According to r2SCAN+rVV10, amorphous Si oxynitride with 32% N (remark: a learned potential made the glass) has a minimum thermal conductivity κ_min at 300 K from the Cahill model of 1.3 W/mK, a Cahill–Pohl κ_min in the high-temperature limit of 1.7 W/mK, a longitudinal acoustic velocity of 7.56 km s⁻¹ and a transverse speed of sound of 4.39 km s⁻¹.
According to r2SCAN+rVV10, HfAlOxNy glass (Hf:Al = 60:40, O:N = 59:41) (remark: a learned potential made the glass) has a minimum thermal conductivity κ_min at 300 K from the Cahill model of 1.0 W/mK, a Cahill–Pohl κ_min in the high-temperature limit of 1.2 W/mK, a longitudinal acoustic velocity of 5.42 km s⁻¹ and a transverse speed of sound of 2.90 km s⁻¹.
According to r2SCAN+rVV10, Ge0.22Si0.24Te0.06S0.48 glass (remark: a learned potential made the glass; its conductivities tend to be high) has a minimum thermal conductivity κ_min at 300 K from the Cahill model of 0.39 W/mK, a Cahill–Pohl κ_min in the high-temperature limit of 0.41 W/mK, a longitudinal acoustic velocity of 3.07 km s⁻¹ and a transverse speed of sound of 1.75 km s⁻¹.
According to r2SCAN+rVV10, Ge0.26As0.05Sb0.13Se0.56 glass (remark: a learned potential made the glass; its conductivities tend to be high) has a minimum thermal conductivity κ_min at 300 K from the Cahill model of 0.29 W/mK, a Cahill–Pohl κ_min in the high-temperature limit of 0.29 W/mK, a longitudinal acoustic velocity of 2.39 km s⁻¹ and a transverse speed of sound of 1.31 km s⁻¹.
At the r2SCAN+rVV10 level, Hf0.77Si0.09Zr0.09Ta0.05O2.025 glass (remark: a learned potential made the glass) shows a minimum thermal conductivity κ_min at 300 K from the Cahill model of 0.94 W/mK, a Cahill–Pohl κ_min in the high-temperature limit of 1.0 W/mK, a longitudinal acoustic velocity of 4.84 km s⁻¹ and a transverse speed of sound of 2.50 km s⁻¹.
According to r2SCAN+rVV10, Si0.81N0.12O0.07 glass (ρ = 2.475 g/cm³) (remark: a learned potential made the glass) has a minimum thermal conductivity κ_min at 300 K from the Cahill model of 1.1 W/mK, a Cahill–Pohl κ_min in the high-temperature limit of 1.4 W/mK, a longitudinal acoustic velocity of 7.91 km s⁻¹ and a transverse speed of sound of 4.56 km s⁻¹.
According to r2SCAN+rVV10, As0.05Te0.5Se0.45 glass (remark: a learned potential made the glass; its conductivities tend to be high) has a minimum thermal conductivity κ_min at 300 K from the Cahill model of 0.23 W/mK, a Cahill–Pohl κ_min in the high-temperature limit of 0.24 W/mK, a longitudinal acoustic velocity of 2.13 km s⁻¹ and a transverse speed of sound of 1.12 km s⁻¹.
According to r2SCAN+rVV10, amorphous Sb11Te59Se30 (remark: a learned potential made the glass; its conductivities tend to be high) has a minimum thermal conductivity κ_min at 300 K from the Cahill model of 0.23 W/mK, a Cahill–Pohl κ_min in the high-temperature limit of 0.24 W/mK, a longitudinal acoustic velocity of 2.18 km s⁻¹ and a transverse speed of sound of 1.14 km s⁻¹.